At the r²SCAN level, Cd$_3$TeO$_6$ (space group No. 146) shows a unit cell volume (hexagonal axes, Z = 3) of 387.6 Å³.
According to MACE-MPA-0 (machine-learned potential), TaNb$_2$ (space group No. 139) has a unit cell volume of 109.8 Å³, a number of atoms in the cell of 6 and a volume per atom of 18.30 Å³.